DFT results

Formula & Space group & Functional & Result \\
\hline
Ba4Au2AsP & P2/m, #10 & r2SCAN+rVV10 & rigidity modulus 15.3 GPa; elastic modulus 39.2 GPa; Poisson coefficient 0.28; volumetric mass density 5.98 g/cm3; hydrostatic bulk modulus 28.9 GPa; Ranganathan–Ostoja-Starzewski anisotropy index 2.2 \\
ScRhAu2 & I4/mmm, #139 & r²SCAN & rigidity modulus 65.6 GPa; elastic modulus 174 GPa; Poisson coefficient 0.32; volumetric mass density 13.5 g/cm3; hydrostatic bulk modulus 164 GPa; Ranganathan–Ostoja-Starzewski anisotropy index 0.59 \\
AgNiFe9F30 & P-1 & r2SCAN+U & rigidity modulus 35 GPa; elastic modulus 76 GPa \\
ScRh3Ge2 & P63/mmc & r²SCAN & rigidity modulus 69 GPa; elastic modulus 184 GPa \\
Zr3InS & Cmcm, #63 & r²SCAN & rigidity modulus 51.0 GPa; elastic modulus 134 GPa; Poisson coefficient 0.31; volumetric mass density 6.61 g/cm3; hydrostatic bulk modulus 119 GPa; Ranganathan–Ostoja-Starzewski anisotropy index 1.5 \\
Y6As3PS2 & C2/m, #12 & r²SCAN & rigidity modulus 60.3 GPa; elastic modulus 147 GPa; Poisson coefficient 0.22; volumetric mass density 5.08 g/cm3; hydrostatic bulk modulus 87.7 GPa; Ranganathan–Ostoja-Starzewski anisotropy index 0.52 \\
C13H17BO3 & P-1 & r2SCAN+rVV10 & rigidity modulus 3.6 GPa; elastic modulus 9.4 GPa; Poisson coefficient 0.32; volumetric mass density 1.26 g/cm3; hydrostatic bulk modulus 8.3 GPa; Ranganathan–Ostoja-Starzewski anisotropy index 5.5 \\
Ba5Pd2Ga & I4/mcm & r²SCAN & rigidity modulus 9.3 GPa; elastic modulus 24.7 GPa; Poisson coefficient 0.32; volumetric mass density 5.45 g/cm3; hydrostatic bulk modulus 23.1 GPa; Ranganathan–Ostoja-Starzewski anisotropy index 0.32 \\